Computed values

[r2SCAN meta-GGA] garnet-type Li3Nd3W2O12: electron density of states mass = 1.5 m_e, effective density of conduction states at 300 K = 4.5e+19 per cm³, distance to the next conduction band = 0.25 eV, hole mass = 6.9 m_e, hole density of states mass = 15 m_e, effective density of valence states at 300 K = 1.5e+21 per cm³
[r²SCAN+rVV10] C6H6N6S (space group P21/c): electron density of states mass = 5.9 m_e, effective density of conduction states at 300 K = 3.6e+20 per cm³, distance to the next conduction band = 0.00 eV, hole mass = 18 m_e, hole density of states mass = 17 m_e, effective density of valence states at 300 K = 1.7e+21 per cm³
[r2SCAN meta-GGA] SrCaYBiO6 (space group P-1): electron density of states mass = 0.74 m_e, effective density of conduction states at 300 K = 1.6e+19 per cm³, distance to the next conduction band = 0.06 eV, hole mass = 4.2 m_e, hole density of states mass = 7.2 m_e, effective density of valence states at 300 K = 4.8e+20 per cm³
[r2SCAN meta-GGA] B4 Be3 Li6 O12 (space group P-1, #2): electron density of states mass = 0.76 m_e, effective density of conduction states at 300 K = 1.7e+19 per cm³, distance to the next conduction band = 0.76 eV, hole mass = 7.5 m_e, hole density of states mass = 8.8 m_e, effective density of valence states at 300 K = 6.5e+20 per cm³
[r2SCAN meta-GGA] Na3 Np1 S4 (space group P2/c, #13): electron density of states mass = 6.2 m_e, effective density of conduction states at 300 K = 3.8e+20 per cm³, distance to the next conduction band of its spin = 0.04 eV, hole mass = 4.9 m_e, hole density of states mass = 6.2 m_e, effective density of valence states at 300 K = 3.9e+20 per cm³
[r2SCAN meta-GGA] Ca1 O4 Sn1 Zn1 (space group Imma, #74): electron density of states mass = 0.34 m_e, effective density of conduction states at 300 K = 5e+18 per cm³, distance to the next conduction band = 2.78 eV, hole mass = 2.2 m_e, hole density of states mass = 6.4 m_e, effective density of valence states at 300 K = 4.1e+20 per cm³
[r²SCAN+rVV10] 2H-MoSeS: electron density of states mass = 2.1 m_e, effective density of conduction states at 300 K = 7.5e+19 per cm³, distance to the next conduction band = 0.49 eV, hole mass = 0.83 m_e, hole density of states mass = 0.84 m_e, effective density of valence states at 300 K = 1.9e+19 per cm³
[r²SCAN+rVV10] Cl6 In2 K1 Np1 (space group R3, #146): electron density of states mass = 17 m_e, effective density of conduction states at 300 K = 1.8e+21 per cm³, distance to the next conduction band of its spin = 0.09 eV, distance to the conduction bottom of the other spin = 0.52 eV, hole density of states mass = 17 m_e, effective density of valence states at 300 K = 1.8e+21 per cm³
[r2SCAN meta-GGA] K3 O7 Pu1 Si2 (space group Cmcm, #63): electron density of states mass = 0.63 m_e, effective density of conduction states at 300 K = 1.3e+19 per cm³, distance to the next conduction band of its spin = 0.02 eV, distance to the conduction bottom of the other spin = 0.07 eV, hole density of states mass = 27 m_e, effective density of valence states at 300 K = 3.6e+21 per cm³
[r²SCAN+rVV10] Ag1 Cl8 Na2 Sn1 (space group P-1, #2): electron density of states mass = 11 m_e, effective density of conduction states at 300 K = 8.8e+20 per cm³, distance to the next conduction band of its spin = 1.70 eV, hole mass = 22 m_e, hole density of states mass = 13 m_e, effective density of valence states at 300 K = 1.2e+21 per cm³
[r²SCAN+U] F6 Fe1 Pa1 (space group Immm, #71): electron density of states mass = 8.9 m_e, effective density of conduction states at 300 K = 6.7e+20 per cm³, distance to the next conduction band of its spin = 0.01 eV, distance to the conduction bottom of the other spin = 0.04 eV, hole density of states mass = 33 m_e, effective density of valence states at 300 K = 4.8e+21 per cm³
[r2SCAN meta-GGA] Ac3CrN5 (space group I4/mcm): electron density of states mass = 1.9 m_e, effective density of conduction states at 300 K = 6.6e+19 per cm³, distance to the next conduction band = 0.37 eV, hole mass = 0.82 m_e, hole density of states mass = 3.2 m_e, effective density of valence states at 300 K = 1.4e+20 per cm³
[r²SCAN+rVV10] Cl3 I2 Np1 (space group Imm2, #44): electron density of states mass = 7.4 m_e, effective density of conduction states at 300 K = 5e+20 per cm³, distance to the next conduction band of its spin = 0.10 eV, hole mass = 2.1 m_e, hole density of states mass = 8.2 m_e, effective density of valence states at 300 K = 5.9e+20 per cm³
[r²SCAN+rVV10] Ag1 Rb3 Te2 (space group R-3c, #167): electron density of states mass = 0.35 m_e, effective density of conduction states at 300 K = 5.1e+18 per cm³, distance to the next conduction band = 0.88 eV, hole mass = 8.5 m_e, hole density of states mass = 13 m_e, effective density of valence states at 300 K = 1.1e+21 per cm³
[r2SCAN meta-GGA] Ac2Cu2O5 (space group C2/m): electron density of states mass = 12 m_e, effective density of conduction states at 300 K = 1.1e+21 per cm³, distance to the next conduction band of its spin = 0.39 eV, hole mass = 1.1 m_e, hole density of states mass = 7.1 m_e, effective density of valence states at 300 K = 4.7e+20 per cm³
[r2SCAN meta-GGA] AgPbAsS3 (space group P21/c): electron density of states mass = 1.0 m_e, effective density of conduction states at 300 K = 2.7e+19 per cm³, distance to the next conduction band = 0.18 eV, hole mass = 1.6 m_e, hole density of states mass = 3.2 m_e, effective density of valence states at 300 K = 1.4e+20 per cm³
[r²SCAN+rVV10] S6 Sr2 Tl2 U1 (space group C2/m, #12): electron density of states mass = 25 m_e, effective density of conduction states at 300 K = 3.1e+21 per cm³, distance to the next conduction band = 0.22 eV, hole mass = 1.3 m_e, hole density of states mass = 4.6 m_e, effective density of valence states at 300 K = 2.4e+20 per cm³
[r2SCAN meta-GGA] Ba3B6O11(OH)2 (space group Pc): electron density of states mass = 0.87 m_e, effective density of conduction states at 300 K = 2e+19 per cm³, distance to the next conduction band = 0.32 eV, hole mass = 2.5 m_e, hole density of states mass = 7.3 m_e, effective density of valence states at 300 K = 4.9e+20 per cm³
[r2SCAN meta-GGA] Sc2In4O9 (space group P-3c1): electron density of states mass = 0.32 m_e, effective density of conduction states at 300 K = 4.6e+18 per cm³, distance to the next conduction band = 0.82 eV, hole mass = 2.1 m_e, hole density of states mass = 3.0 m_e, effective density of valence states at 300 K = 1.3e+20 per cm³
[r²SCAN+rVV10] C15H13NO5 (space group P1, #1): electron density of states mass = 11 m_e, effective density of conduction states at 300 K = 9.7e+20 per cm³, distance to the next conduction band = 0.09 eV, hole mass = 22 m_e, hole density of states mass = 11 m_e, effective density of valence states at 300 K = 8.9e+20 per cm³
[r²SCAN+rVV10] C18H26CuN4O8S2 (space group P-1, #2): electron density of states mass = 9.7 m_e, effective density of conduction states at 300 K = 7.6e+20 per cm³, distance to the next conduction band of its spin = 2.05 eV, distance to the conduction bottom of the other spin = 2.07 eV, hole mass = 3.0 m_e, hole density of states mass = 2.7 m_e
[r2SCAN meta-GGA] F6 Ga1 La1 (space group R-3m, #166): electron density of states mass = 47 m_e, effective density of conduction states at 300 K = 8e+21 per cm³, distance to the next conduction band = 0.00 eV, hole mass = 2.6 m_e, hole density of states mass = 3.4 m_e, effective density of valence states at 300 K = 1.5e+20 per cm³
[r²SCAN+rVV10] At1 F2 Tl3 (space group P2_1/m, #11): electron density of states mass = 1.6 m_e, effective density of conduction states at 300 K = 5e+19 per cm³, distance to the next conduction band = 0.12 eV, hole mass = 0.58 m_e, hole density of states mass = 0.68 m_e, effective density of valence states at 300 K = 1.4e+19 per cm³
[r²SCAN+rVV10] C18H30CoN8O10 (space group P-1, #2): electron density of states mass = 6.0 m_e, effective density of conduction states at 300 K = 3.7e+20 per cm³, distance to the next conduction band of its spin = 0.04 eV, distance to the conduction bottom of the other spin = 0.07 eV, hole density of states mass = 17 m_e, effective density of valence states at 300 K = 1.7e+21 per cm³
[r2SCAN meta-GGA] Lu1 O6 Pu1 Ra2 (space group Fm-3m, #225): electron density of states mass = 20 m_e, effective density of conduction states at 300 K = 2.2e+21 per cm³, distance to the next conduction band of its spin = 0.60 eV, hole mass = 9.1 m_e, hole density of states mass = 10 m_e, effective density of valence states at 300 K = 8.2e+20 per cm³
[r2SCAN meta-GGA] P1 S4 Y1 (space group I4_1/acd, #142): electron density of states mass = 4.0 m_e, effective density of conduction states at 300 K = 2e+20 per cm³, distance to the next conduction band = 0.00 eV, hole mass = 1.6 m_e, hole density of states mass = 2.5 m_e, effective density of valence states at 300 K = 9.7e+19 per cm³
[r2SCAN meta-GGA] CuIn2F8 (space group C2/m): electron density of states mass = 5.8 m_e, effective density of conduction states at 300 K = 3.5e+20 per cm³, distance to the next conduction band of its spin = 1.11 eV, hole mass = 4.2 m_e, hole density of states mass = 6.8 m_e, effective density of valence states at 300 K = 4.4e+20 per cm³
[r2SCAN meta-GGA] Ca4LuO(BO3)3 (space group Cm): electron density of states mass = 0.63 m_e, effective density of conduction states at 300 K = 1.3e+19 per cm³, distance to the next conduction band = 0.82 eV, hole mass = 6.1 m_e, hole density of states mass = 8.7 m_e, effective density of valence states at 300 K = 6.4e+20 per cm³
[r2SCAN meta-GGA] B1 Li1 O2 (space group I-42d, #122): electron density of states mass = 0.54 m_e, effective density of conduction states at 300 K = 9.9e+18 per cm³, distance to the next conduction band = 0.94 eV, hole mass = 1.9 m_e, hole density of states mass = 4.7 m_e, effective density of valence states at 300 K = 2.5e+20 per cm³
[r²SCAN+U] Mn2PaTaO8 (space group Imm2): electron density of states mass = 5.5 m_e, effective density of conduction states at 300 K = 3.2e+20 per cm³, distance to the next conduction band of its spin = 0.19 eV, distance to the conduction bottom of the other spin = 1.67 eV, hole mass = 1.2 m_e, hole density of states mass = 0.98 m_e
[r2SCAN meta-GGA] Bi3 I2 O4 Rb1 (space group Amm2, #38): electron density of states mass = 0.81 m_e, effective density of conduction states at 300 K = 1.8e+19 per cm³, distance to the next conduction band = 0.70 eV, hole mass = 1.1 m_e, hole density of states mass = 2.5 m_e, effective density of valence states at 300 K = 1e+20 per cm³
[r²SCAN+U+rVV10] Br4 Fe1 H1 (space group Cc, #9): electron density of states mass = 16 m_e, effective density of conduction states at 300 K = 1.6e+21 per cm³, distance to the next conduction band of its spin = 0.00 eV, hole mass = 9.1 m_e, hole density of states mass = 8.2 m_e, effective density of valence states at 300 K = 5.9e+20 per cm³